Q: What does r2SCAN with spin–orbit coupling give for Au2SiS3 (Cmc21)?
A: The spin splitting of the valence band is 0.00 meV, the valence-band linear Rashba/Dresselhaus spin-splitting coefficient is 0.07 eV Å and the spin-splitting energy ΔE (CB) is 4 meV.

Task: estimate the r2SCAN with spin–orbit coupling result for Ba4In2Te2Se5 (P4/mbm).
Answer: spin splitting of the valence band 0.00 meV, valence-band linear Rashba/Dresselhaus spin-splitting coefficient 0.00 eV Å, spin-splitting energy ΔE (CB) 0.00 meV and SOC-induced spin-splitting parameter α (conduction band) 0.00 eV Å